Calculated properties

[Eliashberg theory (on r²SCAN's linear response, with PBEsol's spin-orbit correction)] rock-salt ScSb: γ (r2SCAN, with SOC correction if any) = 0.75 mJ/(mol K²), Tc (anisotropic Eliashberg, r2SCAN, any SOC correction included) = 0.0 K, electron-phonon mass enhancement parameter λ at the r2SCAN level, after any spin-orbit coupling correction = 0.10, superconducting critical temperature Tc (isotropic Migdal–Eliashberg, r2SCAN, with any spin–orbit coupling correction) = 0.0 K, λ⟨ω²⟩ = 46.6 meV², logarithmic average phonon frequency ω_log in r2SCAN, including any spin-orbit correction = 18.2 meV
[r²SCAN with the coupling to phonons] titanium niobium nitride (Ti3NbN4) (P63/mmc), spin-orbit: if heavy: γ (r2SCAN, with SOC correction if any) = 17.61 mJ/(mol K²)